Formula; Symmetry; Method; Result
Ba2CrSbO6; Fm-3m, No. 225; DFT (PBEsol); "volume of the conventional unit cell 515.7 Å³; number of atoms in the cell 40; volume per atom 12.89 Å³"
CaTcO3; Pnma, No. 62; DFT (r2SCAN); conventional cell volume (20 atoms) 231.8 Å³